Simulation summary

## Bi2OS2 (C2/m)
r2SCAN+rVV10 shifted to the HSE06 gap results
long-wavelength refractive index: 2.95
optical dielectric constant: 8.71
refractive index at 589 nm: 3.37
long-wavelength birefringence: 0.172
birefringence Δn at 589 nm: 0.270
threshold energy for direct absorption of 1 per micrometer: 2.17 eV